compound & space group & functional & remark & result \\
\hline
triclinic Ti8Ge16O47Se & P1, #1 & HSE06 & - & volume of the unit cell 943.2 Å³; number of formula units Z 1; volume per atom 13.10 Å³ \\
orthorhombic MgCd3As8 & C222, #21 & PET-OMAD-S (machine-learned potential) & - & volume of the unit cell 588.0 Å³; number of atoms in the cell 24 \\
monoclinic NaAgNpS3 & P2_1/m, #11 & r2SCAN & - & volume of the unit cell 286.4 Å³; number of atoms in the cell 12; volume per atom 23.87 Å³ \\
orthorhombic AgAuSe & Cmcm, #63 & optB88-vdW & doubtful: it relaxed to a cell whose proportions differ from the given one's by over 8% & volume of the unit cell 265.2 Å³; number of atoms in the cell 12 \\
rhombohedral selenium (Se) & R-3m, #166 & HSE06+D3(BJ) & - & volume of the unit cell (hexagonal axes) 144.5 Å³; number of atoms in the cell 6; volume per atom 24.08 Å³ \\
cubic (NH4)2TcCl6 & Fm-3m, #225 & r2SCAN+rVV10 & - & volume of the unit cell (68 atoms) 931.6 Å³; volume per atom 13.70 Å³ \\
monoclinic SrCaBr4 & P2/c, #13 & optB86b-vdW & - & volume of the unit cell 412.1 Å³; number of atoms in the cell 12 \\
tetragonal B8As4Bi3Sb & I-4m2, #119 & PBE & - & volume of the unit cell 539.8 Å³; number of atoms in the cell 32 \\
monoclinic Ag5Ge & C2/m, #12 & BLYP & - & volume of the unit cell (Z = 2) 228.6 Å³; volume per atom 19.05 Å³ \\
orthorhombic Si2GeO6 & C222, #21 & PBE & - & volume of the unit cell 268.1 Å³; number of atoms in the cell 18 \\
hexagonal Mg3CuAl3Si2 & P-6, #174 & r2SCAN & - & volume of the unit cell (Z = 1) 153.5 Å³ \\
trigonal Fe2Al & P-3m1, #164 & r2SCAN & - & volume of the unit cell (Z = 1) 36.96 Å³ \\
As2OI4 & P-1 & r2SCAN+D4 & - & volume of the unit cell 510.7 Å³; number of atoms in the cell 14; volume per atom 36.48 Å³ \\
orthorhombic WTiO4 & Cmmm, #65 & PET-MAD-S 1.6 (machine-learned potential) & - & volume of the unit cell 129.4 Å³; number of formula units Z 2; volume per atom 10.78 Å³ \\
orthorhombic Ti7Co6Cu2Sb8 & Imm2, #44 & r2SCAN & - & volume of the unit cell 810.1 Å³; number of atoms in the cell 46 \\
orthorhombic Ag3In & Fmmm, #69 & PBEsol & - & volume of the unit cell (Z = 4) 283.6 Å³ \\
orthorhombic ZnAl3SiN5 & P222_1, #17 & r2SCAN & - & volume of the unit cell 413.6 Å³; number of atoms in the cell 40 \\
monoclinic gold monoiodide (AuI) & C2/m, #12 & optB88-vdW & - & volume of the unit cell 290.0 Å³; number of formula units Z 4 \\
tetragonal IrRh2Zn & I4/mmm, #139 & PBEsol & - & volume of the unit cell 108.6 Å³; number of formula units Z 2 \\
orthorhombic YZrCo2 & Amm2, #38 & r2SCAN & - & volume of the unit cell 149.7 Å³; number of formula units Z 2 \\
monoclinic La2Y2TeSe3At4 & Cm, #8 & r2SCAN+D3(BJ) & - & volume of the unit cell 914.0 Å³; number of formula units Z 2 \\
orthorhombic WVO4 & Cmmm, #65 & LDA & - & volume of the unit cell 121.2 Å³; number of atoms in the cell 12; volume per atom 10.10 Å³ \\
orthorhombic Eu5Pt2Ga3 & Cmcm, #63 & PBE+U & - & volume of the unit cell 1141 Å³; number of formula units Z 4 \\
orthorhombic AgMo3Se3 & Imma, #74 & r2SCAN+rVV10 & - & volume of the unit cell (Z = 4) 563.9 Å³ \\